DFT results

According to DFT (PBEsol), Cs3Ag3P2 [R-3m, rhombohedral] has a harmonic mean of the directional hole effective masses of 1.028 m_0, an arithmetic mean of the Voigt and Reuss shear moduli of 8.43 GPa, a VRH Young's modulus of 22.60 GPa, an elastic stiffness c11 of 35.83 GPa and an elastic stiffness c12 of 12.13 GPa.
According to r²SCAN+rVV10, Gd-155 Mossbauer data on CsGd2Ag3Se5 [Cmcm, orthorhombic] has a Gd isomer shift relative to the SmPd3 source of 0.56 mm/s, a Gd Mössbauer quadrupole coupling constant e²qQ of -2.07 mm/s, a V_zz(Gd) of -4.69 ×10²¹ V/m² and an EFG asymmetry (Gd) of 0.94.